Computed values

With r2SCAN+rVV10, we obtain for Mg5Be7As8 (C2/m) a net moment of 0.00 μB/atom.
With r²SCAN, we obtain for RhMoV2 (Cmcm) (remark: metallic, and in good metals electrons carry most of the heat) a bulk over shear modulus of 2.17, a longitudinal sound speed of 6.40 km/s, a transverse sound speed of 3.42 km/s, a mean sound speed of 3.82 km/s, a Debye temperature of 472 K and a minimum lattice thermal conductivity of 1.3 W/(m K).